DFT results

r2SCAN run on CoBO3 (R-3c) finished: unit cell volume (hexagonal axes, 30 atoms) = 234.0 Å³
PBE run on ordered Sn0.25Ge0.25Si0.5O2 (C2) finished: unit-cell volume (24 atoms) = 389.6 Å³
r2SCAN run on B2 ZnY finished: cell volume V = 45.26 Å³, number of formula units Z = 1
MACE-MPA-0 (machine-learned potential) run on As2SSe2 (Immm) finished: unit cell volume = 230.8 Å³, number of formula units Z = 2, volume per atom = 23.08 Å³
vdW-DF3-opt2 run on Sn2PbSi5 (Cm) finished: cell volume = 414.4 Å³, number of atoms in the cell = 16
PET-MAD-S 1.6 (machine-learned potential) run on Zr4Si3Ge (P2/m) finished: conventional cell volume = 150.3 Å³, number of formula units Z = 1, volume per atom = 18.79 Å³
TM run on YAg2In (I4/mmm) finished: cell volume = 164.0 Å³, number of atoms in the cell = 8, volume per atom = 20.50 Å³
r2SCAN+rVV10 run on antifluorite lithium telluride finished: conventional cell volume = 272.4 Å³, number of atoms in the cell = 12
LDA run on Pb3In2O5Se (P4/mmm) finished: unit cell volume = 184.6 Å³, number of formula units Z = 1
SevenNet-0 (machine-learned potential) run on La2Au (Fm-3m) finished: volume of the unit cell = 406.2 Å³, number of atoms in the cell = 12
r2SCAN+rVV10 run on ordered CdTe0.75Se0.25 (P-43m) finished: conventional cell volume (8 atoms) = 263.8 Å³
r2SCAN run on Pb3Sn2CdTe6 (C2/m) finished: conventional cell volume = 788.6 Å³, number of formula units Z = 2
PET-OMat-S+D3(BJ) (machine-learned potential) run on NbOCl2Br (C2/m) finished: cell volume V = 484.6 Å³, number of formula units Z = 4
HISS run on Sr2Cd3O5 (Immm) finished: conventional cell volume (Z = 2) = 301.8 Å³
r2SCANh run on Ra2CuTeO6 (I4/mmm) finished: volume of the unit cell (Z = 2) = 285.6 Å³
r2SCAN+U run on Fe6Ti4O15 (P-1) finished: unit cell volume (50 atoms) = 525.5 Å³
PBEsol run on Ga5AlP3As3 (P3m1) finished: cell volume V = 257.2 Å³, number of atoms in the cell = 12
r2SCAN+rVV10 run on CsCuHfTe3 (Cmcm) finished: unit cell volume (Z = 4) = 757.9 Å³, volume per atom = 31.58 Å³
r2SCAN+rVV10 run on BeCdSn2P4 (I-4) finished: unit cell volume (16 atoms) = 357.1 Å³
PET-OMat-S (machine-learned potential) run on Zr2VPd3Si3 (Amm2) finished: unit-cell volume = 284.8 Å³, number of formula units Z = 2
r2SCAN run on perovskite CaRhO3 (Pnma) finished: cell volume (20 atoms) = 225.2 Å³
r2SCAN+rVV10 run on maricite-type AgMnVO4 finished: unit cell volume (28 atoms) = 340.8 Å³, volume per atom = 12.17 Å³
r2SCAN+rVV10 run on ordered Ba0.5Sr0.5ZrO3 (Fm-3m) finished: unit cell volume = 578.4 Å³, number of atoms in the cell = 40, volume per atom = 14.46 Å³
r2SCAN+rVV10 run on RbErMgBr6 (P312) finished: volume of the unit cell (Z = 1) = 316.1 Å³
r2SCAN run on cadmium germanium nitride (I-42d) finished: unit cell volume = 208.8 Å³, number of formula units Z = 4
HSE06 run on WOF4 (P-1) (remark: it relaxed far from the starting structure) finished: volume of the unit cell (Z = 4) = 476.9 Å³, volume per atom = 19.87 Å³
r2SCAN+rVV10 run on osmium disilicide (Cmce) finished: volume of the conventional unit cell = 674.4 Å³, number of formula units Z = 16
PBEsol run on TaNiSi (F-43m) finished: unit cell volume (12 atoms) = 176.5 Å³
r2SCAN+rVV10 run on Rb3Sc3NpS8 (R-3m) finished: volume of the conventional unit cell (hexagonal axes) = 1170 Å³, number of formula units Z = 3
PET-OMat-S (machine-learned potential) run on Ir2Pb5 (C2/c) finished: volume of the conventional unit cell = 706.6 Å³, number of atoms in the cell = 28
PBEsol run on In5Al2As3Sb4 (R3m) finished: cell volume V (hexagonal axes) = 1271 Å³, number of atoms in the cell = 42, volume per atom = 30.27 Å³
r2SCANh run on Tl2Cd31Be7S40 (P1) finished: cell volume V (Z = 1) = 1849 Å³, volume per atom = 23.11 Å³